Computed values

We ran r²SCAN+rVV10 on Sc₇BBr₁₂ in No. 148 and found that its ΔE_hull is 0.0 meV per atom, its E_coh is 4.42 eV atom⁻¹ and its calculated density is 4.25 g/cc.
We ran r²SCAN+rVV10 on LaAu3(CN)6·3H2O in P63/mcm and found that its ΔE_hull is 268 meV per atom, its E_coh is 4.95 eV atom⁻¹, its calculated density is 4.57 g/cc and its formation energy with SOC is -0.417 eV atom⁻¹.
When SnLi₂Se₃ in No. 9 is calculated with r²SCAN+rVV10, the ΔE_hull is 0.0 meV per atom, the E_coh is 3.42 eV atom⁻¹, the calculated density is 4.05 g/cc and the formation energy with SOC is -0.947 eV atom⁻¹. Measurements on SnLi2Se3 (monoclinic) find a density of 4.078 g/cm³ (single crystal, calculated from X-ray cell).
When Zn₄P₆N₁₂S in No. 217 is calculated with DFT (r2SCAN), the ΔE_hull is 0.0 meV per atom, the E_coh is 4.45 eV atom⁻¹ and the calculated density is 3.93 g/cc. In experiments on it, the density is 3.86 g/cm³ (cubic, X-ray density from lattice parameter).
We ran r²SCAN+U+rVV10 on PtNiCl₆ in No. 163 and found that its ΔE_hull is 0.0 meV per atom, its calculated density is 4.37 g/cc and its formation energy with SOC is -0.800 eV atom⁻¹.
When NaSm3GeS7 in P63 is calculated with DFT (r2SCAN) (remark: 4f levels left out), the ΔE_hull is 18 meV per atom and the calculated density is 4.94 g/cc. Experimentally, it has a density of 5.162 g/cm³ (hexagonal, single crystal, 100 K, calculated from X-ray cell).
We ran DFT (r2SCAN) on Sr₆N₃Br₂Cl in No. 164 and found that its ΔE_hull is 0.0 meV per atom, its E_coh is 4.00 eV atom⁻¹ and its calculated density is 4.39 g/cc.
We ran DFT (r2SCAN) on Zn₂YLaAs₂O₂ in No. 99 and found that its ΔE_hull is 10 meV per atom, its E_coh is 4.85 eV atom⁻¹ and its calculated density is 6.19 g/cc.
We ran r²SCAN+rVV10 on LiCdI3 in C2/m and found that its ΔE_hull is 42 meV per atom, its E_coh is 2.39 eV atom⁻¹, its calculated density is 4.54 g/cc and its formation energy with SOC is -0.916 eV atom⁻¹.
We ran r²SCAN+U on Rb₂CuC₂O₆ in No. 12 and found that its ΔE_hull is 12 meV per atom and its calculated density is 3.49 g/cc.
We ran r²SCAN+rVV10 on TlBr₃Cl in No. 1 and found that its ΔE_hull is 75 meV per atom, its E_coh is 2.11 eV atom⁻¹, its calculated density is 4.65 g/cc and its formation energy with SOC is -0.473 eV atom⁻¹.
We ran r²SCAN+rVV10 on C₆H₁₂N₂O₈S₃Zn in No. 4 and found that its ΔE_hull is 173 meV per atom, its E_coh is 4.33 eV atom⁻¹ and its calculated density is 2.14 g/cc.
When MgCuYTe₃ in No. 11 is calculated with r²SCAN+rVV10, the ΔE_hull is 28 meV per atom, the E_coh is 4.00 eV atom⁻¹, the calculated density is 5.85 g/cc and the formation energy with SOC is -1.025 eV atom⁻¹.
When MgNaAsTe₃ in No. 11 is calculated with r²SCAN+rVV10, the ΔE_hull is 57 meV per atom, the E_coh is 2.84 eV atom⁻¹, the calculated density is 4.66 g/cc and the formation energy with SOC is -0.585 eV atom⁻¹.
We ran r²SCAN+rVV10 on C₂H₉AsN₄O₄S in No. 2 and found that its ΔE_hull is 94 meV per atom, its E_coh is 4.09 eV atom⁻¹ and its calculated density is 2.02 g/cc.
We ran r²SCAN+rVV10 on SrPS4 in P-1 and found that its ΔE_hull is 61 meV per atom, its E_coh is 4.02 eV atom⁻¹ and its calculated density is 2.76 g/cc.
We ran r²SCAN+U+rVV10 on MnRb₂HCl₆ in No. 139 and found that its ΔE_hull is 28 meV per atom and its calculated density is 2.98 g/cc.
When MgTl2Po2 in Ibam is calculated with r²SCAN+rVV10, the ΔE_hull is 18 meV per atom, the E_coh is 2.70 eV atom⁻¹, the calculated density is 7.86 g/cc and the formation energy with SOC is -0.310 eV atom⁻¹.
We ran r²SCAN+rVV10 on BeRb₄Br₆ in No. 8 and found that its ΔE_hull is 59 meV per atom, its E_coh is 3.21 eV atom⁻¹ and its calculated density is 3.52 g/cc.
We ran r²SCAN+U on vanadium monoxide in No. 59 and found that its ΔE_hull is 0.0 meV per atom and its calculated density is 5.55 g/cc. Experiment gives VO (cubic, defect NaCl type, Fm-3m) a density of 5.76 g/cm³.
When natrotantite (Ta₄Na₂O₁₁) is calculated with DFT (r2SCAN), the ΔE_hull is 0.0 meV per atom, the E_coh is 6.83 eV atom⁻¹, the calculated density is 7.69 g/cc and the formation energy with SOC is -2.990 eV atom⁻¹. Experimentally, Ta4Na2O11 (R-3c) has a density of 7.706 g/cm³ (natrotantite, calculated from X-ray cell).
We ran DFT (r2SCAN) on monoclinic Lu2O3 in C2/m and found that its ΔE_hull is 43 meV per atom, its E_coh is 7.25 eV atom⁻¹ and its calculated density is 10.28 g/cc. Experiment gives Lu2O3 (Ia-3) a density of 9.4 g/cm³ (powder).
When CrNdS₃ in No. 62 is calculated with DFT (r2SCAN) (remark: 4f levels left out), the ΔE_hull is 0.0 meV per atom, the calculated density is 5.06 g/cc and the total moment (4f moments not included) is 0.00 μB per formula unit.
When C₁₆H₁₆S₂ in No. 14 is calculated with r²SCAN+rVV10, the ΔE_hull is 150 meV per atom, the E_coh is 4.91 eV atom⁻¹ and the calculated density is 1.35 g/cc.
When TiPuF₇ in No. 4 is calculated with DFT (r2SCAN), the ΔE_hull is 0.0 meV per atom, the E_coh is 5.46 eV atom⁻¹, the calculated density is 5.17 g/cc and the formation energy with SOC is -3.879 eV atom⁻¹.
We ran r²SCAN+rVV10 on Al₄GaSb₅ in No. 44 and found that its ΔE_hull is 2 meV per atom, its E_coh is 3.43 eV atom⁻¹, its calculated density is 4.50 g/cc and its formation energy with SOC is -0.228 eV atom⁻¹.
When ZrHfCa₂O₆ in No. 14 is calculated with DFT (r2SCAN), the ΔE_hull is 0.0 meV per atom, the E_coh is 6.95 eV atom⁻¹, the calculated density is 5.79 g/cc and the formation energy with SOC is -3.623 eV atom⁻¹.
When CsFe4HC13O13 in Cc is calculated with r²SCAN+rVV10, the ΔE_hull is 389 meV per atom, the E_coh is 5.73 eV atom⁻¹ and the calculated density is 2.49 g/cc.
We ran r²SCAN+rVV10 on C₁₅H₁₂ClN₃O₄ in No. 9 and found that its ΔE_hull is 389 meV per atom, its E_coh is 5.00 eV atom⁻¹ and its calculated density is 1.62 g/cc.
When WCo₂Sr₃O₉ in No. 12 is calculated with r²SCAN+U, the ΔE_hull is 16 meV per atom and the calculated density is 6.49 g/cc.
We ran r²SCAN+U on PbFe(SeO4)2 in C2/m and found that its ΔE_hull is 54 meV per atom, its calculated density is 5.18 g/cc and its formation energy with SOC is -1.075 eV atom⁻¹.
We ran r²SCAN+rVV10 on LiCs₂PS₄ in No. 2 and found that its ΔE_hull is 14 meV per atom, its E_coh is 3.58 eV atom⁻¹ and its calculated density is 3.23 g/cc.